crystal  system  functional  remark  result
non-crystalline Ge13As35Se52 (at.%)  -  r2SCAN+rVV10  a learned potential made the glass  c_v (harmonic, 100 K) 0.220 J g⁻¹ K⁻¹; c_v (harmonic, 150 K) 0.266 J g⁻¹ K⁻¹; c_v (harmonic, 200 K) 0.288 J g⁻¹ K⁻¹; c_v (harmonic, 250 K) 0.300 J g⁻¹ K⁻¹; c_v (harmonic, 300 K) 0.307 J g⁻¹ K⁻¹; c_v (harmonic, 400 K) 0.315 J g⁻¹ K⁻¹
ferroelectric orthorhombic HfO2  (Sr_Hf–Ti_Hf) defect complex  PBE0  -  transition level ε(3-/2-) measured from the VBM 4.57 eV; transition level ε(4-/3-) measured from the VBM 6.10 eV